With r²SCAN, we obtain for Ca$_{2}$Pt$_{2}$Ge [Fdd2] an interband ε2 (3 eV) of 7.6 and an interband ε2 (5 eV) of 5.9.